vdW-DF-C09 gives a neutral Pt vacancy (next to 6 Pt, 1 Sc and 7 Y) in Y5ScPt6 (space group C2/m) (24-atom cell, from the pure elements) (remark: doubtful: it includes the strain energy of another functional's geometry) a formation energy of 2.47 eV.
r²SCAN predicts that the F_{O}–Ga_{In} center in bixbyite In2O3 (space group Ia-3) has a complex binding energy (energy cost of separating the pair) for (F_{O}-Ga_{In})^{+} formed from F_{O}^{+} + Ga_{In}^{0} of 0.17 eV.
r2SCAN with HSE06 band edges predicts that the point defect In_{i} in 2H-CuInO2 (remark: further charges may be stable) has a number of unpaired electrons in the +2 charge state of 1 and a number of unpaired electrons in the +1 charge state of 0.00.
r2SCAN+rVV10 gives Ba2BiInSe5 (space group Cmc2_1) an effective mass of holes in the a direction of 0.58 m0, a hole eff. mass (c direction) of 0.65 m0 and a hole effective mass along [010] of 3.3 m0.
r2SCAN+rVV10 gives P-4m2 Ga2AsP(001) [zincblende (100)] on F-43m ZnS(100), fit 2 a shortest interatomic distance across the interface of 2.37 Å.
r2SCAN+U predicts that Ti3O4 (space group Pmmm) has a volumetric mass density of 4.57 g/cm³.
r2SCAN+rVV10 predicts that C3F4 (space group Pbcn) has a hole eff. mass (c direction) of 2.5 m0 and a hole effective mass along [010] of 8.0 m0.
TM predicts that the (11-20) surface of AuIn2Sn2Sb (space group R-3m) (10.7 Å film) (remark: doubtful: it includes the strain energy of another functional's geometry) has a surface energy γ of 0.50 J/m².
r²SCAN gives BaCaMg2Ag4 (space group R-3m) a mean atoms-in-molecules (AIM) charge on Ba of 1.20 e, a mean atoms-in-molecules (AIM) charge on Ca of 1.38 e, a mean atoms-in-molecules (AIM) charge on Mg of 1.36 e and a mean atoms-in-molecules (AIM) charge on Ag of -1.33 e.
r²SCAN gives TlAsP2O6 (space group P2_1) a theoretical E_gap of 4.03 eV.
r²SCAN predicts that LaNiPdSnAs (space group P4/nmm) has a mean Bader atomic volume of lanthanum of 21.8 Å3, a mean Bader atomic volume of nickel of 13.9 Å3, a mean Bader atomic volume of palladium of 21.3 Å3, a mean Bader atomic volume of tin of 22.7 Å3 and a mean Bader atomic volume of arsenic of 19.7 Å3.
r²SCAN predicts that delafossite RhPdO2 (-3% [11-20] uniaxial strain) has a softest optical mode frequency at q = 0 (negative if unstable) of 141.6 cm⁻¹.